cubic In₄As₃P (space group P4̄3m)
functional: r2SCAN+rVV10
total spin moment: 0.00 μB/formula unit

orthorhombic Ti₃In intermetallic (space group Pmmn)
functional: r²SCAN
magnetic moment: 0.00 μB per formula unit

SrPd3Ga2 (space group P6/mmm)
functional: r²SCAN
magnetic moment: 0.00 μB/formula unit

cubic LiSr₂BrO₆ (space group Fm3̄m)
functional: r²SCAN
net magnetisation: 0.00 μB per formula unit

orthorhombic Nb₃Fe₁₀Ga₇ intermetallic (space group Immm)
functional: r²SCAN
total magnetic moment: 0.00 μB per formula unit

tetragonal Zr₃TiVAg intermetallic (space group I4/mmm)
functional: GGA-PBEsol
remark: doubtful
total magnetic moment: 0.41 μB per formula unit

tetragonal Mg₂CoH₆ (magnesium cobalt hydride) (space group P4₂/mnm)
functional: r²SCAN
total spin moment: 1.00 μB per formula unit

rhombohedral Ho₃CrO₆ (holmium chromium oxide) (space group R3̄)
functional: r²SCAN
remark: 4f moments left out; the magnetic order is undecided
total spin moment: 0.00 μB/formula unit

rhombohedral Al₃NiS₆ (aluminum nickel sulfide) (space group R3̄)
functional: GGA-PBEsol
remark: another spin order may be lower
net magnetic moment: 0.88 μB per formula unit

orthorhombic Ta₂Nb₃B₆ (tantalum niobium boride) (space group Cmmm)
functional: GGA-PBE
total magnetic moment: 0.00 μB per formula unit

ZrTaC2 (space group I41/amd)
functional: r2SCAN+rVV10
total magnetic moment per formula unit: 0.00 μB

VW4C5 (space group R-3m)
functional: r²SCAN
total spin moment: 0.00 μB per formula unit

orthorhombic Mg₆NbO₈ (magnesium niobium oxide) (space group Pmma)
functional: r²SCAN
total spin moment per formula unit: 0.00 μB

triclinic RbCu₁₅ZnBe₇Ge₈Te₃₂ (space group P1)
functional: HSEsol
total spin moment: 0.00 μB/formula unit

rhombohedral Bi₁₀Se₃ (bismuth selenide) (space group R3̄m)
functional: r2SCAN+rVV10
total magnetic moment: 0.00 μB per formula unit

rhombohedral Ta₂Be₁₇ intermetallic (space group R3̄m)
functional: r²SCAN
total spin moment: 0.00 μB/formula unit

monoclinic MgCdGe₂N₄ (space group Pc)
functional: HSE
magnetic moment: 0.00 μB/formula unit

monoclinic AgIn₂Te₃I (space group Cm)
functional: r2SCAN+rVV10
magnetic moment: 0.00 μB/formula unit

InAsO4·H2O (space group P-1)
functional: r²SCAN
total magnetic moment per formula unit: 0.00 μB

cubic Ba₂₁Si₂O₅ (space group Fd3̄m)
functional: r²SCAN
magnetic moment per formula unit: 0.00 μB

orthorhombic MnFePtCo intermetallic (space group Pmmm)
functional: WC
remark: another spin order may be lower
total magnetic moment: 8.62 μB/formula unit

monoclinic ZrVSe₄ (zirconium vanadium selenide) (space group Pc)
functional: GGA-PBEsol
remark: another spin order may be lower
net magnetisation per formula unit: 1.03 Bohr magnetons

orthorhombic CaNiSn intermetallic (space group Pnma)
functional: r²SCAN
total magnetic moment: 0.00 μB/formula unit

HfSnO3 (space group R-3)
functional: HSE
magnetic moment: 0.00 μB/formula unit